Computed values

| Crystal | Space group | System | Theory | Remark | Result | lab value |
|---|---|---|---|---|---|---|
| LiCa2Mn2Si5O14(OH) | P-1 | - | r2SCAN+U | - | energy above hull 0.0 meV/atom; density 3.25 g/cm³ | density 3.32 g/cm³ (lithiomarsturite, measured specific gravity, natural sample) |
| Ni7Y3P4 | No. 12 | - | r2SCAN | - | elastic constant (C11) 255 GPa; elastic constant (C12) 102 GPa; elastic constant (C13) 78.9 GPa; elastic constant (C22) 266 GPa; elastic constant (C23) 105 GPa; elastic constant (C33) 259 GPa | - |
| Pd3NaB | No. 191 | - | r2SCAN | - | density 7.96 g/cm³; energy above competing phases -87 meV/atom; cohesive energy 4.25 eV/atom; states at Fermi level 0.17 per eV per atom | - |
| Pu3AcK4O12 | No. 12 | - | r2SCAN+U | - | formation energy -2.70 eV per atom | - |
| a-FeTiB (atomic ratio Fe:Ti:B = 71:9:20) | - | - | r2SCAN | a learned potential made the glass | density 6.992 g/cm³; mean coordination 12.235; mean bond length 2.502 Å; formation energy -0.025 eV/atom | - |
| alpha-alumina | - | interstitial O next to a Cl dopant on an O site | r2SCAN | at or just beyond a band edge in HSE06 | transition level above valence band (-1/-3) 7.53 eV | - |
| AuPd2Ca5(110) surface | No. 140 | terminated by half a layer of Ca4Pd2, with Pd beneath | r2SCAN | - | tensile surface stress averaged over directions 0.5 N/m | - |
| Ru2CaAs2 | No. 139 | - | r2SCAN | - | electrons per atom (filled shells, Ru 4d) 7.6; band centre from the Fermi level (filled shells, Ru 4d) -2.66 eV; electrons per atom (filled shells, As 4s) 1.6; band centre from the Fermi level (filled shells, As 4s) -12.26 eV; electrons per atom (filled shells, As 4p) 3.6; band centre from the Fermi level (filled shells, As 4p) -4.73 eV | - |